DFT results

With DFT (r2SCAN), we obtain for WTaC2 in P6_3/mmc, #194 a volume of the unit cell (8 atoms) of 87.92 Å³.
With DFT (PBEsol), we obtain for MnP-type PdSi in Pnma, #62 a unit cell volume of 116.2 Å³ and a number of formula units Z of 4.